Simulation summary

Calculations on rhombohedral ordered GaTe<sub>0.5</sub>Se<sub>0.5</sub> in R3m with PBEsol+D3 yield a unit cell volume (hexagonal axes) of 317.4 Å³ and a number of atoms in the cell of 12.
Calculations on monoclinic C<sub>26</sub>H<sub>30</sub>O<sub>19</sub> in C2 with r2SCAN+rVV10 yield a unit cell volume (150 atoms) of 1255 Å³ and a volume per atom of 8.370 Å³.
With PBEsol, we obtain for orthorhombic K<sub>3</sub>F<sub>2</sub>Br in Immm a volume of the unit cell (12 atoms) of 298.2 Å³.
With r²SCAN, we obtain for tetragonal intermetallic NaAgAu<sub>2</sub> in P4/mmm a cell volume V (4 atoms) of 71.32 Å³.
Calculations on cubic cesium chromium oxide CsCr<sub>2</sub>O<sub>6</sub> in Fd-3m with PBE yield a unit cell volume of 957.8 Å³ and a number of atoms in the cell of 72.
With PBEsol, we obtain for orthorhombic intermetallic Nb<sub>3</sub>Mo<sub>5</sub> in Imm2 a conventional cell volume (16 atoms) of 256.9 Å³.
Calculations on trigonal GeSi<sub>2</sub> in P3m1 with PBE yield a volume of the conventional unit cell (Z = 2) of 129.2 Å³ and a volume per atom of 21.53 Å³.
With HSE06, we obtain for Fe3Al2Si4 in Cmcm a unit cell volume (Z = 4) of 432.0 Å³.